[r²SCAN+U] monoclinic La3Ni2TaO9 (P21/c), temperature: 300: four-phonon scattering fraction for heat-carrying modes at 300 K from the Boltzmann transport equation with r2SCAN+U = 4.5 %, phonon mean free path at 50% cumulative lattice thermal conductivity at 300 K (BTE, r2SCAN+U) = 36.0 nm